r2SCAN meta-GGA gives Zr6AuSn2 (P-62m) an energy above the convex hull of 23 meV per atom, a cohesive energy of 5.41 eV per atom, a DOS at the Fermi level of 0.74 per eV per atom, a bare linear specific-heat coefficient γ_b of 15.75 mJ/(mol K²), a mass density of 8.07 g/cm³ and a formation enthalpy with spin-orbit coupling of -0.533 eV per atom.

PBEsol+DMFT predicts that Ni5AlAs (P4/mmm) has a γ_el of 3.206 mJ/(mol K²).

r2SCAN meta-GGA predicts that Sc2CoNiGa4 (Amm2) has an energy above the convex hull of 11 meV per atom, a cohesive energy of 4.19 eV per atom, a DOS at the Fermi level of 0.59 per eV per atom, a bare linear specific-heat coefficient γ_b of 11.12 mJ/(mol K²) and a mass density of 6.61 g/cm³.

PBEsol+DMFT gives V3Se (I-42m) a γ_el of 15.788 mJ/(mol K²).

r2SCAN meta-GGA predicts that UVC2 (Pnma) has an energy above the convex hull of 0.0 meV per atom, a cohesive energy of 6.82 eV per atom, a DOS at the Fermi level of 0.79 per eV per atom, a bare linear specific-heat coefficient γ_b of 7.48 mJ/(mol K²), a mass density of 10.93 g/cm³ and a formation enthalpy with spin-orbit coupling of -0.528 eV per atom.

r2SCAN meta-GGA gives CuHg2BSe4 (I-4) a S_vib(50 K) of 64.8 J/(mol K), a S_vib(100 K) of 138.4 J/(mol K), a S_vib(200 K) of 244.0 J/(mol K), a S_vib(298 K) of 314.4 J/(mol K), a S_vib(600 K) of 447.2 J/(mol K) and a S_vib(1000 K) of 548.0 J/(mol K).

PBEsol+DMFT predicts that CoPt3Se6 (R-3) has a γ_el of 17.16 mJ/(mol K²).

r2SCAN meta-GGA gives Ti8Nb2Rh (C2/m) an energy above the convex hull of 39 meV per atom, a cohesive energy of 5.21 eV per atom, a DOS at the Fermi level of 1.01 per eV per atom, a bare linear specific-heat coefficient γ_b of 26.2 mJ/(mol K²) and a mass density of 6.01 g/cm³.